* YRhCu2 in I4/mmm: r2SCAN magnitude of e²qQ/h at the Cu site 3.36 MHz, highest Cu NQR frequency 1.68 MHz
* MgZr3Ni8 in Cm, neutral Mg-on-Zr antisite (next to 1 Mg, 12 Ni and 3 Zr), 36-atom cell: r2SCAN+rVV10 density of states within about 0.4 eV of the Fermi energy 0.760 states/eV per atom